r²SCAN+rVV10 gives Hf2SeS3 in P-3m1 a vibrational entropy S_vib at T = 50 K of 24.0 J/(mol K), a vibrational entropy S_vib at T = 100 K of 64.2 J/(mol K), a vibrational entropy S_vib at T = 200 K of 137.4 J/(mol K), a vibrational entropy S_vib at T = 298 K of 189.6 J/(mol K), a vibrational entropy S_vib at T = 600 K of 289.8 J/(mol K) and a vibrational entropy S_vib at T = 1000 K of 364.8 J/(mol K).

PBEsol+DMFT predicts that a two-dimensional crystal of Ni₂SnTe₂ (bilayer, one layer rotated by 180°, Te directly above Te) has a linear specific heat coefficient γ of 8.460 mJ/(mol K²).

r²SCAN gives La2Pd4Pt2Ge in I4/mmm an energy above the ground-state hull of 38 meV per atom, a crystal binding energy relative to isolated atoms of 5.27 eV atom⁻¹, an electronic density of states at the Fermi level N(EF) of 0.34 per eV per atom, a γ_bare of 7.20 mJ/(mol K²), a density of 11.14 g/cm³ and a ΔEf with SOC of -0.861 eV atom⁻¹.

PBEsol+DMFT gives the (001) surface of WRu₂ in I4₁/amd (11.7-Å-thick slab) a linear specific heat coefficient γ of 6.582 mJ/(mol K²).

r²SCAN+rVV10 predicts that Ba2HgBi2 in Cmc21 has an energy above the ground-state hull of 23 meV per atom, a crystal binding energy relative to isolated atoms of 2.97 eV atom⁻¹, an electronic density of states at the Fermi level N(EF) of 0.006 per eV per atom, a γ_bare of 0.065 mJ/(mol K²), a density of 7.60 g/cm³ and a ΔEf with SOC of -0.924 eV atom⁻¹.

r²SCAN predicts that YFe3Ge2 in C2/m has an energy above the ground-state hull of 22 meV per atom, a crystal binding energy relative to isolated atoms of 4.69 eV atom⁻¹, an electronic density of states at the Fermi level N(EF) of 0.36 per eV per atom, a γ_bare of 5.10 mJ/(mol K²) and a density of 6.98 g/cm³.

r²SCAN gives CuNiTe₄ in C2/m an energy above the ground-state hull of 38 meV per atom, a crystal binding energy relative to isolated atoms of 3.04 eV atom⁻¹, an electronic density of states at the Fermi level N(EF) of 0.44 per eV per atom, a γ_bare of 6.18 mJ/(mol K²), a density of 7.40 g/cm³ and a ΔEf with SOC of -0.103 eV atom⁻¹.

PBEsol+DMFT predicts that Rh₃Cu₂Ag₂ in Cmcm has a linear specific heat coefficient γ of 21.868 mJ/(mol K²).